Simulation summary

According to r2SCAN+rVV10, BiAu$_2$Cs$_4$P (Amm2) has a b-axis hole mass m$_h$,b of 0.80 m_e, an a-axis hole effective mass of 1.6 m_e and a c-axis hole mass m$_h$,c of 3.6 m_e.
According to r2SCAN+rVV10, (H$_3$O)$_2$SnCl$_6$·8H$_2$O (P2$_1$/c) has a b-axis hole mass m$_h$,b of 3.4 m_e.
At the r2SCAN+U level, NaLiNiPO$_4$F (P2$_1$/c) shows a hole mass 4° off [10$\bar{1}$] of 3.5 m_e, a b-axis hole mass m$_h$,b of 5.8 m_e and a hole mass 21° off [101] of 9.5 m_e.
At the DFT (r2SCAN) level, InYLa$_2$O$_6$ (P2$_1$/c) shows an effective hole mass along a direction 6° from the a axis of 1.6 m_e, a b-axis hole mass m$_h$,b of 1.7 m_e and a hole effective mass at 6° from the normal to the ab plane of 2.3 m_e.
At the r2SCAN+rVV10 level, BiNaK$_2$Br$_6$ (P2$_1$/c) shows a hole mass 2° off [10$\bar{1}$] of 8.6 m_e, a hole effective mass at 22° from the a* axis of 13 m_e and a b-axis hole mass m$_h$,b of 16 m_e.
At the r2SCAN+U+rVV10 level, VO(HPO$_4$)·4H$_2$O (P$\bar{1}$) shows an a-axis hole effective mass of 2.5 m_e.
At the r2SCAN+rVV10 level, BaCsAs$_3$ (C2/m) shows a hole mass 9° off [10$\bar{1}$] of 1.7 m_e, a b-axis hole mass m$_h$,b of 5.7 m_e and a hole mass 8° off [101] of 6.6 m_e.
At the DFT (r2SCAN) level, TaPuO$_6$ (C2/m) shows a b-axis hole mass m$_h$,b of 1.9 m_e, a hole mass 14° off [10$\bar{1}$] of 2.4 m_e and a hole effective mass at 21° from the a* axis of 17 m_e.